ordered Cd0.5Hg0.5Se (space group I-42d, No. 122); DFT-PBEsol (remark: doubtful: two programs disagree under PBEsol); mean coefficient of linear thermal expansion at room temperature 2.659 10⁻⁶/K